- Nb2RuPtSn2 (I-42d): r2SCAN meta-GGA ion-clamped dielectric constant 21.8, lattice contribution to the static dielectric constant 11.1, real part of the refractive index 4.67, birefringence Δn 0.008, normal-incidence reflectance below the band gap 0.419, high-frequency polarizability α∞ 25.0 Å³ per formula unit
- CaAlGeF (P4/nmm): r2SCAN meta-GGA Ca RMS displacement per axis at 298 K 0.105 angstrom, Al RMS displacement per axis at 298 K 0.096 angstrom, Ge RMS displacement per axis at 298 K 0.095 angstrom, F RMS displacement per axis at 298 K 0.104 angstrom
- SmAlGe (I41md), electrons: HSE06 hybrid DFT thermopower S with 1e+18 carriers/cm³ at 600 K 6 uV/K, thermopower S with 1e+19 carriers/cm³ at 600 K 2 uV/K, thermopower S with 1e+20 carriers/cm³ at 600 K -37 uV/K, thermopower S with 1e+21 carriers/cm³ at 600 K -90 uV/K
- BCl3 (P63/m), at 8 GPa: HSE06+BSE lowest direct exciton binding energy 1.658 eV, BSE refractive index at 589 nm 1.985
- cubic NaBr (100) grown on cubic ZnAl2O4 (100): r2SCAN+rVV10 with HSE06 band edges valence band lineup (NaBr measured from ZnAl2O4) 0.918 eV, conduction band lineup (NaBr measured from ZnAl2O4) 0.216 eV
- TlAg6O8(NO3) (Fmm2): r2SCAN meta-GGA hyperbolic spectral bandwidth Δ(ħω) 0.00 eV, interband ε2 averaged over 800–2500 nm 5.3
- La2Zr2O7 pyrochlore, substitutional chlorine on the oxygen site, site 48f at 0.42 0.12 0.12, in the growth that favours it most: r2SCAN with HSE06 band edges (remark: further charges may be stable) E_form (EF at midgap) 0.58 eV
- NaHg2InTe4 (I-4): HSE06 hybrid DFT computed minimum direct band gap 0.88 eV
- SrTiF6 (R-3m): PET-MAD-S 1.6+D3(BJ) (machine-learned potential) bulk modulus K 69 GPa
- NaAuSn (Pnma): r2SCAN meta-GGA ρ × λ (worst axis) 39.8 ×10⁻¹⁶ Ω m²
- ScAu4ZnAl2 (R-3m): r2SCAN meta-GGA V/N 17.0 A^3/atom
- MgWO4 (Pbcn), at 600 K: r2SCAN meta-GGA median free path of the heat carriers 10 nm, median phonon group velocity (heat-carrying modes) 2.9 km/s, median phonon scattering time for heat-carrying modes 3.2 ps
- Sc2CoCu (P4/mmm): r2SCAN meta-GGA hyperbolic spectral bandwidth Δ(ħω) 0.00 eV, interband ε2 averaged over 800–2500 nm 15
- Ta6CoB2 (P-62m): r2SCAN meta-GGA shear modulus of elasticity 126 GPa, elastic modulus 323 GPa
- Sc7Zr2 (P-31m): r2SCAN meta-GGA distance between nearest scandium atoms 3.22 angstrom, nearest-neighbour Sc–Zr distance 3.22 angstrom
- ZrPdPt4 (C2/m): r2SCAN meta-GGA absorptive part of the interband relative permittivity at 3 eV 15, absorptive part of the interband relative permittivity at 5 eV 9.2